crystal  method  remark  result
Pnma Ir3Si4(100) on Fddd TiSi2(111)  r2SCAN+rVV10  -  work of interfacial separation 2.99 J/m²; d_min (film–substrate) 2.40 Å; interfacial contact potential 0.264 eV
hexagonal Mg (10-10) on rhombohedral GeTe (11-20)  r2SCAN+rVV10  this method failed a lab check: work of separation  work of interfacial separation 1.07 J/m²
Cmcm InBr(111) on Cmcm Ta3N5(001)  r2SCAN+rVV10  -  work of interfacial separation 1.05 J/m²; d_min (film–substrate) 2.42 Å; interfacial dipole shift 1.16 eV
tetragonal Pb2ZrTiO6 (110) [perovskite (100)] on tetragonal AlGaAs2 (001) [zincblende (100)]  r2SCAN+rVV10  -  work of interfacial separation 1.25 J/m²; d_min (film–substrate) 1.88 Å; interfacial dipole shift -1.23 eV
α-Al (110) on cubic antiperovskite Ca3PN (110)  r2SCAN+rVV10  this method failed a lab check: work of separation  work of interfacial separation 2.01 J/m²
orthorhombic Pd3Te2 (110) on antifluorite Ir2P (111)  r2SCAN+rVV10  -  work of interfacial separation 2.51 J/m²; d_min (film–substrate) 2.43 Å; interfacial contact potential -0.108 eV
α-Ta (100) on orthorhombic antiperovskite Ba3GeO (010)  r2SCAN+rVV10  this method failed a lab check: work of separation  work of interfacial separation 1.37 J/m²
tetragonal ZnGeAs2 (110) on tetragonal InGaSb2 (100) [zincblende (110)]  r2SCAN+rVV10  -  work of interfacial separation 0.80 J/m²; d_min (film–substrate) 2.44 Å; interfacial dipole shift 0.32 eV